DFT (r2SCAN) run on Zr₂TiO₃ [P6̄, #174] finished: mean atomic volume = 12.0 Å³/atom
DFT (r2SCAN) run on Ni₄RhAl₅ [P4/mmm, #123] finished: mean atomic volume = 12.1 Å³/atom
DFT (r2SCAN) run on ScMgRu4Ga2 [P4/mmm] finished: mean atomic volume = 14.5 Å³/atom
r²SCAN+rVV10 run on TiSeF8 [P21/c] finished: mean atomic volume = 13.7 Å³/atom
PET-OMat-S (machine-learned potential) run on PbSi₄C₅ [Cm, #8] finished: mean atomic volume = 11.8 Å³/atom
r²SCAN+rVV10 run on FrMg₄P₃ [P4/mmm, #123] finished: mean atomic volume = 25.2 Å³/atom
DFT (r2SCAN) run on Ta₂VSn [Ama2, #40] finished: mean atomic volume = 17.6 Å³/atom
WC run on InHCl [Immm, #71] finished: mean atomic volume = 30.1 Å³/atom